Simulation summary

* layered perovskite Na2Eu2Ti3O10: DFT-r2SCAN reflectivity at 450 nm 15 %, reflectivity at 550 nm 12 %, reflectivity at 633 nm 11 %, reflectivity at 650 nm 11 %
* La6Se5S in C2/m: r2SCAN+rVV10 reflectivity at 450 nm 19 %, reflectivity at 550 nm 20 %, reflectivity at 633 nm 43 %, reflectivity at 650 nm 51 %
* Li9Al4 in C2/m: DFT-r2SCAN reflectivity at 450 nm 52 %, reflectivity at 550 nm 46 %, reflectivity at 633 nm 47 %, reflectivity at 650 nm 48 %
* AuAlSn in P4/nmm: DFT-r2SCAN reflectivity at 450 nm 70 %, reflectivity at 550 nm 67 %, reflectivity at 633 nm 64 %, reflectivity at 650 nm 64 %
* Rh3Cu in C2/m: DFT-r2SCAN reflectivity at 450 nm 73 %, reflectivity at 550 nm 79 %, reflectivity at 633 nm 80 %, reflectivity at 650 nm 80 %
* Mg3ZnGa in P1: DFT-r2SCAN reflectivity at 450 nm 82 %, reflectivity at 550 nm 80 %, reflectivity at 633 nm 81 %, reflectivity at 650 nm 81 %
* NbPtGe in Pnma: DFT-r2SCAN reflectivity at 450 nm 49 %, reflectivity at 550 nm 52 %, reflectivity at 633 nm 51 %, reflectivity at 650 nm 51 %
* NdMgNi4H7 in F-43m: DFT-r2SCAN reflectivity at 450 nm 33 %, reflectivity at 550 nm 32 %, reflectivity at 633 nm 43 %, reflectivity at 650 nm 44 %
* Ba3Bi2ThO9 in P-3m1: DFT-r2SCAN reflectivity at 450 nm 16 %, reflectivity at 550 nm 11 %, reflectivity at 633 nm 8 %, reflectivity at 650 nm 9 %
* UPH in P-6m2: DFT-r2SCAN reflectivity at 450 nm 44 %, reflectivity at 550 nm 39 %, reflectivity at 633 nm 43 %, reflectivity at 650 nm 42 %